First-principles data

| formula | symmetry | theory | shear modulus [GPa] | Young's modulus [GPa] |
|---|---|---|---|---|
| Au₂GeO₃ | Cmc2₁ | r²SCAN | 15 | 39 |